DFT results

Task: estimate the PBEsol+DMFT result for the (1 1 0) IrCoGe₂ surface in Fm-3m (8.5 Å thin film).
Answer: Sommerfeld coefficient γ 12.692 mJ/(mol K²)

Q: What does DFT (r2SCAN) give for BaCoSn₃ in I4mm?
A: The energy above hull (E_hull) is 85 meV per atom, the cohesive energy Ec is 3.64 eV per atom, the N(EF) is 0.43 per eV per atom, the γ_band is 5.00 mJ/(mol K²), the mass density is 7.21 g/cm^3 and the ΔHf (incl. SOC) is -0.334 eV per atom.

Task: estimate the DFT (r2SCAN) result for Lu₆Mn₂₃ in Fm-3m.
Answer: energy above hull (E_hull) 0.0 meV per atom, cohesive energy Ec 3.57 eV per atom, N(EF) 0.47 per eV per atom, γ_band 32.2 mJ/(mol K²) and mass density 7.80 g/cm^3

Task: estimate the r2SCAN+rVV10, harmonic, at constant volume result for Na₃AgPd₂Te₄ in Pmn2₁.
Answer: lattice specific heat at 298 K in the harmonic approximation (r2SCAN) 242 J/(mol K)

Task: estimate the r2SCAN+rVV10 result for a-La–Hf–O (28.6 at.% La, 9.5 at.% Hf and 61.9 at.% O) (remark: a learned potential made the glass).
Answer: vibrational entropy S_vib at room temperature 3.04 k_B per atom and ZPE 52.5 meV per atom

Q: What does DFT (r2SCAN) give for Y₄SiAsS₂ in P2/m?
A: The energy above hull (E_hull) is 18 meV per atom, the cohesive energy Ec is 5.59 eV per atom, the N(EF) is 0.21 per eV per atom, the γ_band is 4.00 mJ/(mol K²) and the mass density is 4.67 g/cm^3.

Q: What does DFT (r2SCAN) give for ScAu8Al2 in C2/m?
A: The energy above hull (E_hull) is 52 meV per atom, the cohesive energy Ec is 3.90 eV per atom, the N(EF) is 0.26 per eV per atom, the γ_band is 6.7 mJ/(mol K²), the mass density is 14.79 g/cm^3 and the ΔHf (incl. SOC) is -0.409 eV per atom.

Q: What does DFT (PBEsol) give for MgAs₂ in I4₁22?
A: The lowest optical phonon frequency at Γ (imaginary shown as negative) is 73.13 cm⁻¹, the mean linear thermal expansivity at room temperature is 4.673 10⁻⁶/K, the Grüneisen parameter at room temperature is 0.345, the heat capacity at room temperature under constant pressure is 69.87 J/(mol K) and the standard entropy at 298.15 K is 103.17 J/(mol K).

Q: What does DFT (PBEsol) give for RuGe in Pm-3m?
A: The mean linear thermal expansivity at room temperature is 9.621 10⁻⁶/K, the Grüneisen parameter at room temperature is 2.362, the heat capacity at room temperature under constant pressure is 48.02 J/(mol K) and the standard entropy at 298.15 K is 60.84 J/(mol K).

Q: What does PBEsol+DMFT give for Heusler ZrCo₂Al?
A: The Sommerfeld coefficient γ is 21.868 mJ/(mol K²).

Q: What does a learned potential, quasi-harmonic to first order, at constant pressure, without any electrons' part, on a structure that the potential relaxed and DFT didn't give for Ba₂ZnO₃ in C2/c?
A: The Cp at room temperature (MLIP) is 133.8 J/(mol K).

Task: estimate the r2SCAN, harmonic, at constant volume result for Li₁₃W₁₅N₂₈ in P-3.
Answer: lattice specific heat at 298 K in the harmonic approximation (r2SCAN) 1008 J/(mol K)

Task: estimate the DFT (r2SCAN) result for RhV₄S₈ in P-1.
Answer: energy above hull (E_hull) 18 meV per atom, cohesive energy Ec 4.74 eV per atom, N(EF) 0.15 per eV per atom, γ_band 4.7 mJ/(mol K²) and mass density 4.22 g/cm^3

Q: What does DFT (r2SCAN) give for Ti3Cu4Ge4 in Immm?
A: The energy above hull (E_hull) is 68 meV per atom, the cohesive energy Ec is 4.43 eV per atom, the N(EF) is 0.37 per eV per atom, the γ_band is 9.7 mJ/(mol K²) and the mass density is 7.16 g/cm^3.

Task: estimate the DFT (r2SCAN) result for Ca3Au2Pb in P4/mmm.
Answer: energy above hull (E_hull) 12 meV per atom, cohesive energy Ec 3.43 eV per atom, N(EF) 0.44 per eV per atom, γ_band 6.24 mJ/(mol K²), mass density 7.84 g/cm^3 and ΔHf (incl. SOC) -0.785 eV per atom

Q: What does DFT (PBEsol) give for ordered In₀.₄Al₀.₆As in I-4m2?
A: The lowest optical phonon frequency at Γ (imaginary shown as negative) is 49.04 cm⁻¹, the mean linear thermal expansivity at room temperature is 3.491 10⁻⁶/K, the Grüneisen parameter at room temperature is 0.449, the heat capacity at room temperature under constant pressure is 45.68 J/(mol K) and the standard entropy at 298.15 K is 66.00 J/(mol K).